Calculated properties

At the PBE+D3(BJ) level, zinc-blende CdTe (F-43m) shows a conventional cell volume of 277.5 Å³ and a number of atoms in the cell of 8.
At the rVV10 level, Sb2TeSe (P3m1) shows a conventional cell volume (12 atoms) of 377.1 Å³.
According to CHGNet 0.3.0 (machine-learned potential), TaGe2 (Fddd) has a conventional cell volume (24 atoms) of 395.4 Å³.
At the r2SCAN level, Fe4RhPd4 (I4/mmm) shows a conventional cell volume of 249.1 Å³ and a number of formula units Z of 2.
According to r2SCAN, W3NbC3 (Cm) has a conventional cell volume of 160.6 Å³ and a number of atoms in the cell of 14.
According to r2SCAN, La2SmInSbAs2 (P4/nmm) has a conventional cell volume of 415.7 Å³ and a number of atoms in the cell of 14.
At the MACE-MPA-0 (machine-learned potential) level, HgIn4P4Se (R3m) shows a conventional cell volume (hexagonal axes) of 820.5 Å³ and a number of atoms in the cell of 30.
At the r2SCAN level, CdHg6Te7 (R3m) shows a conventional cell volume (hexagonal axes) of 1490 Å³, a number of atoms in the cell of 42 and a volume per atom of 35.47 Å³.
At the rev-vdW-DF2 level, WSi (P2_13) shows a conventional cell volume (Z = 4) of 116.2 Å³.
According to PBEsol, Cr4NbN5 (Immm) has a conventional cell volume of 179.8 Å³, a number of atoms in the cell of 20 and a volume per atom of 8.989 Å³.
According to HSE06+D3, K4ZnAs2 (R-3m) has a conventional cell volume (hexagonal axes) of 718.4 Å³ and a number of formula units Z of 3.
According to rVV10, Ti3S4Te2 (C2/m) has a conventional cell volume of 424.9 Å³, a number of formula units Z of 2 and a volume per atom of 23.61 Å³.
At the PET-OMat-S (machine-learned potential) level, Sn3Si3P8 (P-6) shows a conventional cell volume of 357.9 Å³ and a number of formula units Z of 1.
According to r2SCAN+rVV10, Hf2TiPt9 (P-3m1) has a conventional cell volume (12 atoms) of 187.1 Å³.
At the LDA level, InSbSe2 (C2/m) shows a conventional cell volume of 468.5 Å³, a number of atoms in the cell of 16 and a volume per atom of 29.28 Å³.
According to r2SCAN, Pd6Au5Te (Immm) has a conventional cell volume (Z = 2) of 400.1 Å³.